When double perovskite TiZnLa2O6(001) surface (outermost layer a half-occupied layer of La2O2, subsurface 2 O, ZnTi, 2 O, La2O2 and 2 O, from the bulk band edges) is calculated with DFT (r2SCAN), the conduction band minimum below the vacuum level is 0.66 eV.
When ZnRb3F7 (P4/mbm, #127) is calculated with DFT (r2SCAN), the net magnetization is 0.12 T and the Fermi-level spin polarization is -100 %.
We ran DFT (r2SCAN) on Cu2Ba3O4F2 (I4/mmm, #139) (T = 300 K) and found that its v_median of heat carriers along the axis of smallest κ is 2.1 km/s and its median lifetime of heat-carrying phonons along the direction of lowest thermal conductivity is 16 ps.
We ran HSE06 + spin-orbit coupling on holes in delafossite CuYO2 (R-3m, #166) and found that its 900 K Seebeck coefficient when doped to 1e+18 carriers per cubic centimeter is 866 μV/K, its 900 K Seebeck coefficient when doped to 1e+19 carriers per cubic centimeter is 668 μV/K, its 900 K Seebeck coefficient when doped to 1e+20 carriers per cubic centimeter is 470 μV/K and its 900 K Seebeck coefficient when doped to 1e+21 carriers per cubic centimeter is 272 μV/K.
We ran r2SCAN + spin-orbit coupling on electrons in NbOI3 (C2) (remark: The undoped crystal's own electrons and holes change the coefficient by 10 μV/K or more up to 10¹⁸ per cm³ at 600 K and up to 10¹⁹ at 900 K, and the second set's often at heavier doping and lower temperature too. Those values, of which some even have their sign reversed, hang on the gap, and on giving electrons and holes the same relaxation time. r2SCAN usually makes a gap too narrow. HSE06 gives these bands a gap of 1.42 eV) and found that its 900 K Seebeck coefficient when doped to 1e+18 carriers per cubic centimeter is 368 μV/K, its 900 K Seebeck coefficient when doped to 1e+19 carriers per cubic centimeter is -287 μV/K, its 900 K Seebeck coefficient when doped to 1e+20 carriers per cubic centimeter is -365 μV/K and its 900 K Seebeck coefficient when doped to 1e+21 carriers per cubic centimeter is -167 μV/K.
We ran r2SCAN+rVV10, against HSE06's band edges on a Cu-on-Zn substitution in Zn3TeSe2 (Cc, #9) and found that its acceptor level above the VBM is 0.84 eV, its depth ΔE of the deepest defect level from the closer of E_c and E_v is 0.84 eV, its photon energy ħω_max at the maximum of the defect emission band is 1.27 eV and its classical energy barrier to non-radiative capture at the defect is 2.44 eV.
We ran DFT (r2SCAN) on Fr2NaAsF6 (Fm-3m) and found that its distance to the convex hull is 54 meV/atom, its ρ_calc is 5.99 g/cc and its formation enthalpy with spin-orbit coupling is -2.640 eV atom⁻¹.
We ran r2SCAN with HSE06 band edges on Sn on Te's site in α-TeO2 (P41212) (remark: further charges may be stable) and found that its PL band width W(300 K) for hole capture by the -1 state is 0.63 eV.
When a Si-on-As substitution in BeAs2 (C2/c, #15) (8f site at (0.24, 0.31, 0.25)) is calculated with DD-RSH-CAM, the acceptor level (0/-1) above E_v is 0.03 eV and the acceptor level (0/-1) below E_c is 0.98 eV.
When Al2Ge2O7(11-1) grown on cubic GeTe(110) is calculated with r2SCAN+rVV10, the ideal work of separation is 0.275 J/m2, the minimum interfacial distance is 1.85 Å and the interface dipole barrier is -0.251 eV.
We ran r2SCAN+rVV10 on NbPdI6 (C2/m, #12) and found that its minimum palladium–iodine bond distance d_min is 2.64 Å and its minimum niobium–iodine bond distance d_min is 2.72 Å.
We ran hybrid DFT (HSE06) on AgLaSrS3 (Cmcm, #63) and found that its calculated smallest valence-to-conduction band separation at the same k-point is 2.98 eV and its calculated electronic band gap E_g with SOC included is 2.71 eV.
When LiBrO4·H2O (C2/c, #15) is calculated with DFT (r2SCAN), the electron effective mass m* is 0.90 mₑ.
When UBi3Na3S8 (R-3m, #166) is calculated with r2SCAN+rVV10, the E_f is -1.05 eV atom⁻¹.
When the vacancy-Be pair (v_In–Be_Ga) in CuAu-I ordered In0.5Ga0.5As (chemically ordered alloy) is calculated with hybrid DFT (HSE06) (remark: Be_Ga–v_In(0) can rearrange into a lower defect; the host may rearrange around Be_Ga–v_In(0); Be_Ga–v_In can rearrange into a lower defect; shallow levels aren't counted), the highest charge state in which the defect is stable is 0 e.
When Nb4C3N (P2/c) is calculated with DFT (r2SCAN), the reflection dip wavelength λ_dip is 390 nm and the reflectivity at the dip is 32 %.
We ran DFT (r2SCAN) on K2PO2N (Cmcm, #63) and found that its splitting of the top two valence bands is 0.28 eV.
When MoSiB4 (Immm, #71) is calculated with DFT (PBEsol), the electronic DOS in a window of about ±0.2 eV centered on the Fermi energy is 0.254 states/eV per atom, the G_VRH is 203.8 GPa, the VRH Young's modulus is 478.8 GPa, the orientationally averaged unscreened plasma frequency is 6.148 eV, the direction-averaged resistivity scaling figure of merit (ρ_0λ) is 9.896 10⁻¹⁶ Ω m² and the Poisson's ratio (Voigt–Reuss–Hill average) is 0.175.
We ran DFT (r2SCAN) on MgHfRh2 (Fm-3m) and found that its Hf 5d partial density of states at the Fermi level per eV per Hf atom is 0.33 and its Rh 4d partial density of states at the Fermi level per eV per Rh atom is 0.13.
We ran DFT (r2SCAN) on ThCs3F7 (Cm, #8) and found that its distance to the convex hull is 17 meV/atom, its E_coh is 4.96 eV atom⁻¹, its ρ_calc is 4.59 g/cc and its formation enthalpy with spin-orbit coupling is -3.673 eV atom⁻¹.
We ran r2SCAN+rVV10 on TlBr2Cl (Pnna, #52) and found that its occupied Cl 3p band center relative to the valence band maximum is -1.55 eV.
We ran DFT (r2SCAN) on NiGe3P4 (I-42m, #121) (T = 300 K) and found that its κ_L ∥ a (within one 100 nm grain) is 17 W m⁻¹ K⁻¹, its lattice thermal conductivity along the b axis within a single 100 nm grain is 17 W m⁻¹ K⁻¹ and its κ_L ∥ c (within one 100 nm grain) is 14 W m⁻¹ K⁻¹.
When the BaO(100)/Si(110) interface, coincidence cell 3 is calculated with r2SCAN+rVV10 with HSE06 band edges, the VBO (BaO relative to Si) is -1.71 eV and the CBO (BaO relative to Si) is 0.406 eV.
We ran r2SCAN and r2SCAN+rVV10 on ordered ZrSe1.5S1.5 (Pm, #6) and found that its static dielectric constant is 10.9.